Computed values

Crystal & Space group & Case & Theory & Theoretical energy gap [eV] & lab value \\
\hline
B2 cadmium monoxide & - & - & PBE0 & 0.29 & CdO (Fm-3m): optical gap = 2.3 eV (direct) \\
C3I6 & P-1 & - & HSE06+D3(BJ) & 1.68 & - \\
rhombohedral MgGa2As2O7 & R32 & - & TASK & 5.19 & - \\
ZnSn0.875Si0.125P2 & I-42d & random alloy & HSE06 & 1.85 & - \\
rhombohedral Sr4Te3 & R-3m & - & HSE06 & 0.00 & - \\
trigonal GaAl2PBi2 & P3m1 & - & PBEsol & 0.00 & - \\
(H3O)CF3SO3 & P21/c & - & HSE06 & 8.61 & - \\
witherite (barium carbonate) & Pnma & - & r2SCAN & 5.00 & - \\
tetragonal Ba2ZnGe2OS6 & P-421m & - & HSE06 & 3.39 & - \\
rhombohedral ordered GeS0.75Te0.25 & R3m & - & r2SCAN & 0.20 & - \\
orthorhombic Ba2AgO3 & Immm & - & HSE06 & 1.25 & - \\
tetragonal Mg5AgZn4 & P4/mmm & - & r2SCAN & 0.00 & - \\
GaN & R3m & at 7.5 GPa & r2SCAN & 2.48 & GaN (P63mc) at ambient pressure: band gap = 3.39 eV (300 K) \\
trigonal CaLaNpO6 & P-31c & - & HSE06 & 3.02 & - \\
monoclinic Hf3Ni3PdAs4 & Pm & - & HSE06 & 0.00 & - \\
trigonal HfSnTe4 & P-3m1 & at 2 GPa & HSE12 & 0.00 & - \\